Simulation summary

With r²SCAN+U, we obtain for tetragonal Mo2FeO4 (I41/amd) a maximum altermagnetic splitting ΔE_max of 0.39 eV, an average altermagnetic spin splitting of 0.038 eV and an E(lowest non-altermagnetic order) − E(lowest altermagnetic order) of 1.7 meV per magnetic atom.
With r²SCAN, we obtain for monoclinic Cr2V2O10BP (C2) a maximum altermagnetic splitting ΔE_max of 0.45 eV, an average altermagnetic spin splitting of 0.085 eV and an E(lowest non-altermagnetic order) − E(lowest altermagnetic order) of 1.7 meV per magnetic atom.
Calculations on orthorhombic Mn2SiO4 (Pnma) with r²SCAN yield a maximum altermagnetic splitting ΔE_max of 0.16 eV, an average altermagnetic spin splitting of 0.016 eV and an E(lowest non-altermagnetic order) − E(lowest altermagnetic order) of 2.1 meV per magnetic atom.
With r²SCAN, we obtain for orthorhombic NiNa2Br4 (Pbam) a maximum altermagnetic splitting ΔE_max of 0.12 eV, an average altermagnetic spin splitting of 0.011 eV and an E(lowest non-altermagnetic order) − E(lowest altermagnetic order) of 1.0 meV per magnetic atom.